First-principles data

Within r2SCAN meta-GGA, Sc5IrIn4 (P4/mmm) is found to have a unit cell volume (10 atoms) of 212.5 Å³.
Within SevenNet-0 (machine-learned potential), InAlNSb (P3m1) is found to have a cell volume V (Z = 2) of 159.3 Å³.
Within r2SCAN+rVV10, yttrium orthovanadate (YVO4) (Cmcm) is found to have a conventional cell volume (24 atoms) of 351.3 Å³ and a volume per atom of 14.64 Å³.
Within DFT (PBEsol), TiGa12 (Im-3) is found to have a cell volume of 443.2 Å³, a number of formula units Z of 2 and a volume per atom of 17.05 Å³.
MgCd6Se5Te2 (R3m) was studied in HSE06 hybrid DFT, where its unit-cell volume (hexagonal axes, Z = 3) equals 1278 Å³.
Within SCAN+rVV10, cubic SrTiO3 (Pm-3m) is found to have a volume of the conventional unit cell (Z = 1) of 59.39 Å³.
Within MACE-MPA-0 (machine-learned potential), Mg6Zn2BN (P4/mmm) is found to have a unit cell volume (Z = 1) of 167.4 Å³.
P2TeO7 (P21/c) was studied in r2SCAN+rVV10, where its unit cell volume (40 atoms) equals 516.8 Å³.